First-principles data

Calculations on SrZnAl (space group P-6m2, no. 187) with DFT (r2SCAN) yield a Zn 3d orbital occupancy per atom of 10, an E_F-referenced center of mass of the occupied Zn 3d partial DOS of -7.25 eV, an Al 3p orbital occupancy per atom of 3.2 and an E_F-referenced center of mass of the occupied Al 3p partial DOS of -1.53 eV.

Calculations on LaAu3 (space group Fm-3m, no. 225) with DFT (r2SCAN) yield a C11 of 100 GPa, a C12 of 86.1 GPa and a C44 of 1.2 GPa.

With r2SCAN+rVV10, we obtain for HgCd2Se2S (space group Cmc2_1, no. 36) a net spin moment of 0.00 Bohr magnetons per atom.

With HSE06 + SOC, we obtain for electrons in C3H11AlOSi (space group C2/c) an absolute Seebeck coefficient S(T = 600 K) at doping level N = 1e+18 cm⁻³ of -600 μV K⁻¹, an absolute Seebeck coefficient S(T = 600 K) at doping level N = 1e+19 cm⁻³ of -402 μV K⁻¹, an absolute Seebeck coefficient S(T = 600 K) at doping level N = 1e+20 cm⁻³ of -212 μV K⁻¹ and an absolute Seebeck coefficient S(T = 600 K) at doping level N = 1e+21 cm⁻³ of -48 μV K⁻¹.

With DFT (r2SCAN), we obtain for Ti4Au3N2 (space group P6_3/mmc, no. 194) a V/N of 13.9 Å3/atom.

With DFT (r2SCAN), we obtain for YGa2 (space group P6/mmm, no. 191) a ħω_p of 4.78 eV, a root-mean-square Fermi velocity of 7.03 ×10⁵ m/s, a ρλ of 15.7 ×10⁻¹⁶ Ω m², a minimum unscreened plasma frequency of 4.18 eV, a plasma frequency along the direction where it is highest of 5.05 eV and a ρλ along the most favorable axis of 14.5 ×10⁻¹⁶ Ω m².

Calculations on YAg4Al2 (space group I4/mmm, no. 139) with DFT (r2SCAN) yield a density of states at the Fermi level of 0.38 per eV per atom.

With DFT (r2SCAN), we obtain for Sc2Mg3Ag2 (space group C2/m) a partial DOS of Sc 3d states at E_F per eV and Sc atom of 1.34 and a partial DOS of Ag 4d states at E_F per eV and Ag atom of 0.045.

With r2SCAN+U+rVV10 shifted to the HSE06 gap, we obtain for CrBrCl (space group Cm, no. 8) a n_∞ of 1.88, an electronic part of the relative permittivity (ε_el) of 3.54, a refractive index n (λ = 589 nm) of 1.92, a static electronic birefringence of 0.154, a refractive-index anisotropy at 589 nm of 0.170 and a ν_d of 30.

Calculations on Y2PtO2 (space group I4/mmm) with WC yield a V/N of 16.7 Å3/atom.

With r2SCAN+U and HSE06, we obtain for alpha-CoSO4 a centre of the most intense infrared absorption band of 1002 cm⁻¹, an I_IR of the strongest band of 1262 km/mol, a total intensity of the IR-active modes of 4141 km/mol and a maximum polar-mode LO frequency ω_LO of 1254 cm⁻¹.

Calculations on Hg4ZnSeTe4 (space group I-4m2, no. 119) (+1% biaxial strain in the (001) plane) with SOGGA yield a strain energy E_s of 0.823 meV per atom and a mean in-plane stress σ_∥ (positive = tensile) of 0.426 GPa.

With DFT (r2SCAN), we obtain for La3Ga2Si4 (space group C2/m) a mean Bader atomic volume of lanthanum of 23.2 Å3, a mean Bader atomic volume of gallium of 20.6 Å3 and a mean Bader atomic volume of silicon of 22.5 Å3.

Calculations on MgZnHg2SeTe3 (space group Pmm2, no. 25) with MACE-MPA-0 (machine-learned potential) yield a minimum optical phonon frequency ω_min at the Γ point (imaginary modes negative) of 27.52 cm⁻¹.

With r2SCAN+D3(BJ)-ATM, we obtain for Rb3Sc3Te4Se2 (space group C2/m, no. 12) (remark: doubtful) a m_e* of 0.68 m₀.

Calculations on As on Al's site in Al2SbAs (space group P-4m2) with r2SCAN+rVV10 with HSE06 band edges yield a free-to-bound emission linewidth at 300 K (electron capture in charge state +1) of 0.23 eV.

With DFT (r2SCAN), we obtain for the (112) surface of LaIr2GaP (space group P4/nmm) (ending in P over Ir) an outward shift δz of outer P atoms with respect to mid-slab of -0.13 Å.

With DFT (r2SCAN), we obtain for ZrMoAl6 (space group P4/mmm, no. 123) a reflection dip wavelength λ_dip of 550 nm and a reflectance at the local minimum of the reflection spectrum of 48 %.

Calculations on a crystalline AlOs/a-HfO2 gate stack, with 2 interfacial O atoms per nm² with DFT (r2SCAN) (remark: a learned potential made the glass; this method failed its lab check) yield an eWF of 4.198 eV.

Calculations on Pd2Ag3Au4 (space group C2/m) with DFT (r2SCAN) yield a ρλ product along the least favorable axis of 14.7 ×10⁻¹⁶ Ω m².

With r2SCAN+rVV10, we obtain for a Ca3Au2Bi(0001) slab (space group P-3m1, no. 164) a surface formation energy of 0.71 J/m2.

With DFT (r2SCAN), we obtain for Fe3RuRh12 (space group P4/mmm, no. 123) a mean net atomic charge of Fe from Bader analysis of 0.78 e, a mean net atomic charge of Ru from Bader analysis of 0.25 e and a mean net atomic charge of Rh from Bader analysis of -0.21 e.

Calculations on Sc4SiAsS2 (space group P2/m, no. 10) with DFT (r2SCAN) yield a reflectivity (450 nm) of 35 %, a reflectivity (550 nm) of 40 %, a reflectivity (633 nm) of 40 % and a reflectivity (650 nm) of 40 %.

With DFT (r2SCAN), we obtain for an Ag2HgGeSeS3(010) slab (space group Pmn2_1, no. 31) a surface ionisation energy of 5.49 eV.